DFT results

crystal & space group & system & theory & longitudinal modulus, as AMSET was given it [GPa] \\
\hline
rhombohedral LaCo$_4$Sn$_3$Sb$_9$ & R3 & - & strained cells' stresses (r2SCAN+rVV10) & 186 \\
tetragonal SrPb$_4$Se$_5$ & I4/m & temperature: 600, bands: hse06, carriers: holes, doping: 19 & strained cells' stresses (r2SCAN+rVV10) & 91 \\
orthorhombic Ba$_3$AlP$_3$ & Cmce & temperature: 600, bands: hse06, carriers: holes, doping: 19 & strained cells' stresses (r2SCAN) & 71 \\
hexagonal Ga$_4$Se$_3$S & P6$_3$mc & temperature: 900, carriers: electrons, doping: 19 & strained cells' stresses (r2SCAN+rVV10) & 60 \\